Computed values

DFT (r2SCAN) gives RaCrTeO6 (C2) a volume of the conventional unit cell of 275.6 Å³ and a number of atoms in the cell of 18.
DFT (r2SCAN) gives MgYPd5AsP (P4mm) a unit-cell volume (9 atoms) of 147.3 Å³.
DFT (r2SCAN) predicts that MnVMoO6 (Pc) has a volume of the unit cell (Z = 2) of 187.0 Å³.
DFT (r2SCAN) predicts that AcZn2PAsN3 (Cm) has a unit cell volume (Z = 2) of 248.2 Å³ and a volume per atom of 15.51 Å³.
DFT (r2SCAN) predicts that CaMgS2 (Pmmn) has a volume of the unit cell (8 atoms) of 172.2 Å³.
PET-OMat-S (machine-learned potential) gives NbMnB (Fmmm) a unit cell volume (24 atoms) of 277.6 Å³ and a volume per atom of 11.57 Å³.
DFT (r2SCAN) predicts that Ruddlesden-Popper Ca4Ti3O10 has a unit cell volume (Z = 4) of 794.2 Å³.
PBEsol0 predicts that rock-salt germanium monosulfide (Fm-3m) has a cell volume V of 149.8 Å³ and a number of atoms in the cell of 8.
DFT (LDA) predicts that WMoO6 (Cmcm) has a conventional cell volume of 435.6 Å³, a number of formula units Z of 4 and a volume per atom of 13.61 Å³.
r2SCANh gives olivine lithium magnesium phosphate a unit cell volume of 276.9 Å³ and a number of formula units Z of 4.
PET-OMat-S (machine-learned potential) gives rock-salt cobalt(II) oxide (Fm-3m) (remark: not the ground state) a unit cell volume (8 atoms) of 78.93 Å³.
DFT (r2SCAN) gives Na2Be2Ni7ScAl12O36 (P1) a cell volume V of 544.2 Å³ and a number of atoms in the cell of 60.
DFT (r2SCAN) gives Ni5ZnAl4 (P4/mmm) a volume of the conventional unit cell of 117.0 Å³, a number of atoms in the cell of 10 and a volume per atom of 11.70 Å³.
DFT-PBE predicts that ScNi2 (Fd-3m) has a cell volume V of 330.8 Å³, a number of formula units Z of 8 and a volume per atom of 13.79 Å³.
DFT (r2SCAN) gives marcasite-type ruthenium diantimonide a unit cell volume (Z = 2) of 129.0 Å³ and a volume per atom of 21.51 Å³.
PET-MAD-S 1.6 (machine-learned potential) predicts that ScTaAlAs (Pm) has a cell volume (Z = 2) of 139.6 Å³ and a volume per atom of 17.45 Å³.